First-principles data

orthorhombic ordered Hg₀.₂₅Mg₀.₇₅Te₀.₂₅Se₀.₇₅ [Amm2] | r2SCAN+SOC (remark: doubtful: it includes the strain energy of another functional's geometry) | energy of mixing from HgMg3Te4 and HgMg3Se4 in the Amm2 structure: -0.889 meV/atom